Calculated properties

We ran G0W0@HSE06 with spin-orbit coupling on ZrAsSe (No. 71) (start: HSE06) and found that its classification margin from one-shot GW is 0.48 eV, its E_inv (G0W0, negative for inverted bands) is -0.48 eV and its persistent inversion energy in the single-shot GW approximation is -0.48 eV.
When TaIrSi (No. 62) (start: HSE06) is calculated with G0W0@HSE06 with spin-orbit coupling, the classification margin from one-shot GW is 0.41 eV, the E_inv (G0W0, negative for inverted bands) is -0.41 eV and the persistent inversion energy in the single-shot GW approximation is 0.00 eV.